Ca4Ru2O9 (P21/c), (001) surface, ending in O over O and O, from the bulk band edges by r2SCAN meta-GGA => surface IP 5.50 eV
In₆TeS₂Se₃ (Cm), two-dimensional crystal, 1 layer by rVV10 (remark: doubtful) => surface IP 5.86 eV
HgInPSe (R3m), (11-20) surface by r²SCAN+rVV10 => surface IP 5.53 eV
ordered Sn₀.₁₂₅Ge₀.₈₇₅Te (R3m), (112̄0) facet, terminated by Ge₄Te₄ over SnGe₃Te₄, from the bulk band edges by r²SCAN+rVV10 => surface IP 4.54 eV
palladium phosphide PdP₂ (C2/c), (1 1 0) facet, terminated by Pd over P, from the bulk band edges by r2SCAN meta-GGA => surface IP 4.57 eV
Cd₂OS (Cm), (0 1 0) facet, 9.7 Å film by HISS => surface IP 6.75 eV
Zr₃Se₄Te₂, sulfur dopant on a tellurium site (S(Te)) in a sheet, 25% S by HISS => IP 5.94 eV
tin platinum sulfide Sn₂PtS₆ (C2/m), two-dimensional crystal, 1 layer by HSE06@PBE => surface IP 6.93 eV